| crystal | space group | case | theory | Eg (DMFT, paramagnetic) [eV] | DFT+DMFT mass enhancement factor | coefficient of the T-linear electronic heat capacity per formula unit in DMFT [mJ/(mol K²)] | DMFT long-time local moment along one axis in the paramagnetic state, maximum over sites [Bohr magnetons] | max. local √⟨m_z²⟩ (DMFT) [Bohr magnetons] |
|---|---|---|---|---|---|---|---|---|
| Co₂Ni | Pnma | double counting: fixed, kelvin: 600 | PBEsol+DMFT at 600 K with a fixed double counting, paramagnetic | 0.0 | 2.4 | 62.3 | 0.9 | 1.65 |
| V5Fe8Al3 | Pm-3m | double counting: fixed, kelvin: 600 | PBEsol+DMFT at 600 K with a fixed double counting, paramagnetic | 0.0 | 1.6 | 57.6 | 0.4 | 1.83 |